pyrite-type O2Ru by GFN1-xTB (tight binding) (remark: without LO-TO splitting) => highest-frequency Γ mode without LO–TO splitting 501 cm⁻¹; vs observed: O2Ru (rutile, P42/mnm): highest zone-centre phonon 716 cm⁻¹ (single crystal, B2g, highest of Raman-active modes only, Raman scattering)
Ni2Co7 (Immm) by optPBE-vdW => density of states N(E) averaged over approximately EF ± 0.2 eV 1.122 states/eV per atom, degree of spin polarisation around EF -73.83 %, maximum site-projected spin moment 1.652 Bohr magnetons
I41md TaAs(103) on F-43m AlAs(110) by r2SCAN+rVV10 with HSE06 band edges (remark: this method failed a lab check: a barrier's change between two metals on one substrate) => electron barrier height 0.87 eV, hole barrier height 1.11 eV
rhombohedral CuGaO2(01-12) on a rock-salt MgO(100) substrate by r2SCAN+rVV10 with HSE06 band edges => valence band offset ΔEv (positive if lower in MgO) 2.12 eV, conduction band offset ΔEc (positive if lower in MgO) -2.13 eV
Sb2Se2Te (R3m), temperature: 600, bands: hse06, carriers: electrons, doping: 19 by strained cells' levels (r2SCAN, without spin-orbit coupling) => electron DP constant 4.3 eV
film of cubic ScF3(110) on rhombohedral LaSb5O12(10-14) by r2SCAN+rVV10 => work of separation per unit area 0.860 J/m^2, shortest distance across the interface 2.01 Å, interface dipole 1.56 eV
AsBa2BiZn (P21/m) by HSE06 hybrid DFT => calculated band-gap energy 0.7 eV
BBrO3Sr2 (P321) by AM05 => formation enthalpy -2.7 eV per atom
Cd2Se3Zn (P3m1), -3% uniaxial strain along [0001] by Stillinger-Weber (force field) => lowest zone-center optical phonon frequency (negative if imaginary) 34.91 cm⁻¹
GaZr (I41/amd) by r2SCAN meta-GGA => 1D u_rms(Zr) at 298 K 0.069 Å, 1D u_rms(Ga) at 298 K 0.072 Å
CLiN (Pnma) by r2SCAN meta-GGA => electron effective mass m* 1.30 m₀
Cu2O4S2Sb2Y (I4/mmm) by r2SCAN+rVV10 => magnetic moment per atom 0.0 Bohr magnetons per atom
K6InO4 (P63mc) by r2SCAN meta-GGA => formation enthalpy -1.3 eV per atom
4H-SZn (11-20), terminated by SZn over SZn, from the bulk band edges by HSE06 hybrid DFT => conduction band minimum below the vacuum level 3.4 eV; vs observed: SZn (zincblende, F-43m): surface electron affinity 3.9 eV
orthorhombic InO4V, Cl_{O} center, site 8f at 0 0.25 0.05 by r2SCAN with HSE06 band edges (remark: further charges may be stable) => donor level (+/0) above Ev 3.07 eV, donor level (+/0) below Ec 1.64 eV
junction between MgxZn1−xO (x = 0.25) and ZnO grown on ZnO(0001) by HSE06 with spin–orbit coupling (remark: this method failed a lab check: barrier for holes) => valence band offset ΔEv (positive if lower in ZnO) -0.203 eV
AlF6La (Fm-3m) by PET-MAD-S 1.6 (machine-learned potential) => lowest zone-center optical phonon frequency (negative if imaginary) -49.34 cm⁻¹
Ta4VFe5 (P4/mmm) by MACE-MPA-0 (machine-learned potential) => lowest zone-center optical phonon frequency (negative if imaginary) 48.16 cm⁻¹
Bi2SrTe4 (R-3m) by HSE06 hybrid DFT => calculated band-gap energy 1.3 eV
AsBaInO (Pmc21) by r2SCAN+rVV10 (remark: elastically unstable) => elastic tensor component C11 90.9 GPa, elastic tensor component C12 46.8 GPa, elastic tensor component C13 11.8 GPa, elastic tensor component C22 64.5 GPa, elastic tensor component C23 24.6 GPa, elastic tensor component C33 105 GPa
Li3NaO6TeZn (C2) by r2SCAN meta-GGA => Zn 3d electron count per atom (filled states) 9.9, occupied Zn 3d band centre relative to the VBM -4.10 eV, Te 5s electron count per atom (filled states) 0.7, occupied Te 5s band centre relative to the VBM -9.04 eV, Te 5p electron count per atom (filled states) 1.3, occupied Te 5p band centre relative to the VBM -5.17 eV
CCo2FeMg (C2/m) by HSE06 hybrid DFT => calculated band-gap energy 0.0 eV
AlMg3Pd12 (P4/mmm) by r2SCAN meta-GGA => ε2^inter(3 eV) 11, ε2^inter(5 eV) 4.6
K(110) bonded to BaF2(111) by r2SCAN+rVV10 (remark: this method failed a lab check: a work of adhesion's change between two substrates) => interface separation energy 0.24 J/m^2, work of adhesion (capped at twice the metal surface energy) 0.24 J/m^2